KCdInBr6 (P-31c)
functional: r²SCAN+rVV10
unit cell volume (Z = 2): 596.2 Å³

SrAu2P (I-4m2)
functional: optB88-vdW
unit cell volume: 188.8 Å³
number of formula units Z: 2

Tl2HfF6 (P-3m1)
functional: r²SCAN
unit cell volume (Z = 1): 155.0 Å³

θ-Al2Cu
functional: MACE-MPA-0 (machine-learned potential)
unit cell volume: 179.0 Å³
number of atoms in the cell: 12

YPt3Be2 (P6/mmm)
functional: GGA-PBE
unit cell volume (6 atoms): 90.78 Å³

Ag2Ir2O5 (P2/m)
functional: r²SCAN
unit cell volume (Z = 8): 863.3 Å³

Ga4PAs3 (R3m)
functional: GFN1-xTB (tight binding)
unit cell volume (hexagonal axes): 566.3 Å³
number of formula units Z: 3

AlGaO3 (Cm)
functional: GGA-PBE
unit cell volume: 206.4 Å³
number of atoms in the cell: 20
volume per atom: 10.32 Å³

Sr2AgAuBi2 (P-4m2)
functional: GGA-PBEsol
unit cell volume (Z = 1): 176.1 Å³

Fe2MnPd (Fm-3m)
functional: GGA-PBEsol
unit cell volume (16 atoms): 198.0 Å³

TlO4Cl (F-43m)
functional: PET-OMAD-S (machine-learned potential)
unit cell volume: 432.0 Å³
number of formula units Z: 4

Ag3Zr2F14 (C2/m)
functional: r²SCAN
unit cell volume (38 atoms): 576.1 Å³

BaSnN3 (Pm-3m)
functional: r²SCAN
unit cell volume: 77.29 Å³
number of formula units Z: 1
volume per atom: 15.46 Å³

WMoIrRh (Pmmm)
functional: TM
unit cell volume (4 atoms): 58.62 Å³

Mg3Fe9Cr4O24 (R3)
functional: r²SCAN
unit cell volume (hexagonal axes, 120 atoms): 1182 Å³

NiRh2Ga3 (P4/mmm)
functional: MS1
unit cell volume (Z = 1): 77.46 Å³
volume per atom: 12.91 Å³

LiLuBr4 (P2/c)
functional: r²SCAN+rVV10
unit cell volume: 333.6 Å³
number of formula units Z: 2

TlCoUS3 (Cmcm)
functional: r²SCAN
unit cell volume (24 atoms): 575.0 Å³

ordered In0.75Al0.25As (Pmm2)
functional: GGA-PBEsol
unit cell volume: 213.5 Å³
number of atoms in the cell: 8
volume per atom: 26.68 Å³

rock-salt TiC (Fm-3m)
functional: r²SCAN+rVV10
unit cell volume (Z = 4): 80.64 Å³

NbC (P63/mmc)
functional: TPSS
unit cell volume: 48.21 Å³
number of formula units Z: 2
volume per atom: 12.05 Å³

U3Ir4Ge4 (Immm)
functional: r²SCAN
unit cell volume (22 atoms): 401.3 Å³
volume per atom: 18.24 Å³

BaGeSi3O9 (P-6c2)
functional: GGA-PBE
unit cell volume: 373.6 Å³
number of atoms in the cell: 28
volume per atom: 13.34 Å³

α-SeO2
functional: PET-OMat-S+D3(BJ) (machine-learned potential)
unit cell volume: 361.3 Å³
number of atoms in the cell: 24
volume per atom: 15.06 Å³

Ca4Sn2N (I41/amd)
functional: r²SCAN
unit cell volume (28 atoms): 687.6 Å³

PbBi2MgTi2O9 (Cm)
functional: HSE
unit cell volume (30 atoms): 408.3 Å³
volume per atom: 13.61 Å³

Sr4Pd3P (Pmm2)
functional: r²SCAN
unit cell volume: 218.8 Å³
number of atoms in the cell: 8
volume per atom: 27.35 Å³

HfPt2SSe5 (P3m1)
functional: r²SCAN+rVV10
unit cell volume: 200.7 Å³
number of atoms in the cell: 9

Mg2NiCo2Se5 (I-4m2)
functional: r²SCAN
unit cell volume: 457.4 Å³
number of formula units Z: 2

MoVC (Cmmm)
functional: GGA-PBEsol
unit cell volume (Z = 4): 139.6 Å³

V2MoO8 (Cmm2)
functional: PET-MAD-S 1.6 (machine-learned potential)
unit cell volume (22 atoms): 293.3 Å³

CsNa2Th4Mg6P6N4F (I4/mmm)
functional: r²SCAN+rVV10
unit cell volume (48 atoms): 961.9 Å³